Crystal, Space group, Functional, Result
ScHfNb, P4/nmm, r2SCAN meta-GGA, volume per atom 22 Å3/atom
Al3Si2O7(OH)3, P-1, r2SCAN meta-GGA, spontaneous electric polarisation (Ps) 0.0 μC cm⁻²